Simulation summary

Task: estimate the r²SCAN result for the (101) orthorhombic yttrium fluoride surface (Pnma).
Answer: VBM depth below vacuum 9.18 eV

Task: estimate the r²SCAN result for Sr3Ni2Ga3 (C2/m) (remark: metallic, and in good metals electrons carry most of the heat).
Answer: K/μ 1.75, P-wave velocity VP 3.82 km/s, speed of sound (transverse waves) 2.17 km/s, vm 2.42 km/s, Debye temp. 248 K and minimum lattice contribution to the thermal conductivity 0.54 W/mK

Task: estimate the r²SCAN+SOC result for RuBiTe (P2₁/c) (remark: The undoped crystal's own electrons and holes change the coefficient by 10 μV/K or more up to 10¹⁹ per cm³ at 600 K and up to 10²⁰ at 900 K, and the second set's often at heavier doping and lower temperature too. Those values, of which some even have their sign reversed, hang on the gap, and on giving electrons and holes the same relaxation time. r2SCAN usually makes a gap too narrow. HSE06 gives these bands a gap of 0.76 eV).
Answer: intrinsic conductivity per relaxation time σ/τ at room temperature along the least conductive axis 0.00056 ×10¹⁸ per Ω m s, intrinsic conductivity per relaxation time σ/τ at 600 K along the least conductive axis 0.092 ×10¹⁸ per Ω m s and intrinsic conductivity per relaxation time σ/τ at 900 K along the least conductive axis 0.70 ×10¹⁸ per Ω m s

Task: estimate the r²SCAN result for Cu₃SrO₄ (P4/mmm).
Answer: Cu–O nearest-neighbor distance 1.92 Å and Sr–O nearest-neighbor distance 2.63 Å

Task: estimate the r²SCAN result for In4AlAs3Sb2 (R3m) (-1.5% biaxial strain in the (0001) plane).
Answer: N(E) within ~0.2 eV of EF 0.029 states/eV per atom, E(ε) − E(0) 4.719 meV atom⁻¹ and average in-plane stress (tensile positive) -1.721 GPa

Task: estimate the r²SCAN result for Mn₇Ti₅ (P3̄m1) (spin polarization neglected).
Answer: bulk modulus 215 GPa

Task: estimate the r²SCAN result for WLa₂O₆ (C2/m).
Answer: average electron effective mass 2.64 m0

Q: What does r²SCAN+rVV10 give for Rh (100) (Fm3̄m) on a BaMg₂As₂ (0001) (P3̄m1) substrate, fit 2?
A: The shortest distance across the interface is 2.41 Å and the interfacial dipole energy is 2.40 eV.

Q: What does r²SCAN give for Ca substituting for Y (14-fold site) in Mg3Y4Ir (P4/mmm) (1 in 16)?
A: The N(E) within ~0.4 eV of EF is 0.738 states/eV per atom.

Task: estimate the r²SCAN+rVV10 result for C₁₆H₁₈Br₂N₂NiO₂S₄ (P1̄).
Answer: average electron effective mass 7.00 m0

Q: What does r²SCAN+rVV10 give for Nb₂Sr₆O₁₁ (P1)?
A: The modulus of elasticity in shear is 50 GPa and the modulus of elasticity is 129 GPa.

Task: estimate the r²SCAN+rVV10 result for Cs2KBi2Br9 (P-3m1).
Answer: electron DOS mass mde 0.43 m0, conduction band effective density of states Nc at room temperature 7e+18 cm⁻³, CB1–CB2 separation 0.49 eV, mh* 1.3 m0, mh* (DOS) 3.6 m0 and Nv at room temperature 1.7e+20 cm⁻³